DFT results

RuCo<sub>4</sub>Ag<sub>3</sub> (Pmmm, no. 47) | DFT-PBEsol | volume of the unit cell (8 atoms): 105.9 Å³ | volume per atom: 13.24 Å³
Li<sub>18</sub>ZnNi<sub>3</sub>Mn<sub>4</sub>(CO<sub>3</sub>)<sub>8</sub>F<sub>18</sub> (P-1, no. 2) | DFT-r2SCAN | volume of the unit cell (Z = 1): 677.9 Å³
CeNi<sub>2</sub>Ge<sub>2</sub> (I4/mmm, no. 139) | DFT-r2SCAN | volume of the unit cell: 166.6 Å³ | number of formula units Z: 2
BaZnO2 (P4/nmm) | DFT-PBEsol | volume of the unit cell (8 atoms): 118.6 Å³
Ba<sub>3</sub>Sr<sub>2</sub>CdO<sub>6</sub> (C2, no. 5) | DFT-r2SCAN | volume of the unit cell (24 atoms): 448.6 Å³
BaPt<sub>2</sub>As<sub>2</sub> (P4/nmm, no. 129) | DFT-r2SCAN | volume of the unit cell: 210.7 Å³ | number of atoms in the cell: 10
phosphoryl fluoride (R3m, no. 160) | r²SCAN+D4 | volume of the unit cell (hexagonal axes, Z = 3): 235.1 Å³ | volume per atom: 15.67 Å³
Li<sub>2</sub>AlBS<sub>4</sub> (I-4, no. 82) | r²SCANh | volume of the unit cell: 276.5 Å³ | number of atoms in the cell: 16 | volume per atom: 17.28 Å³
Sr<sub>2</sub>Au<sub>4</sub>Sn<sub>3</sub>Ge (P-4m2, no. 115) | DFT-r2SCAN | volume of the unit cell: 243.7 Å³ | number of atoms in the cell: 10
Ba2IrAuGe (P4/nmm) | DFT-r2SCAN | volume of the unit cell (Z = 2): 311.1 Å³
Li<sub>4</sub>MoO<sub>4</sub> (I4/m, no. 87) | PET-OMat-S (machine-learned potential) | volume of the unit cell: 191.3 Å³ | number of atoms in the cell: 18
AgAuAl<sub>2</sub>O<sub>4</sub> (P-6m2, no. 187) | DFT-r2SCAN | volume of the unit cell: 88.52 Å³ | number of atoms in the cell: 8
In2Ga2AlN5 (R3m) | GFN1-xTB (tight binding) | volume of the unit cell (hexagonal axes, 30 atoms): 433.3 Å³
BaGaSi (P-6m2, no. 187) | MS-B86bl | volume of the unit cell: 80.91 Å³ | number of atoms in the cell: 3
LiSbO<sub>2</sub> (P2<sub>1</sub>/m, no. 11) | HSE06+D3 | volume of the unit cell (Z = 2): 114.6 Å³
NaAlVCl<sub>6</sub> (P-31c, no. 163) | r²SCAN+U | volume of the unit cell: 410.4 Å³ | number of formula units Z: 2
La<sub>3</sub>Pd<sub>3</sub>AsP<sub>2</sub> (P6<sub>3</sub>/mmc, no. 194) | DFT-r2SCAN | volume of the unit cell (Z = 2): 388.4 Å³ | volume per atom: 21.58 Å³
Sn3Si (R3m) | GFN1-xTB (tight binding) | volume of the unit cell (hexagonal axes): 368.0 Å³ | number of formula units Z: 3
Cr<sub>4</sub>BC (P4/mbm, no. 127) | r²SCAN+rVV10 | volume of the unit cell (Z = 4): 215.3 Å³ | volume per atom: 8.969 Å³
antifluorite magnesium stannide | DFT-PBEsol | volume of the unit cell: 305.4 Å³ | number of formula units Z: 4
Na<sub>2</sub>TiO<sub>3</sub> (C2/m, no. 12) | DFT-HSE06 | volume of the unit cell: 262.1 Å³ | number of atoms in the cell: 24
boron oxide-II | DFT-r2SCAN | volume of the unit cell: 149.0 Å³ | number of formula units Z: 4
Ag<sub>2</sub>PdSn (P3m1, no. 156) | DFT-r2SCAN | volume of the unit cell: 74.47 Å³ | number of formula units Z: 1
C<sub>13</sub>H<sub>7</sub>Cl<sub>2</sub>FO<sub>2</sub> (P2<sub>1</sub>, no. 4) | r²SCAN+rVV10 | volume of the unit cell: 558.0 Å³ | number of formula units Z: 2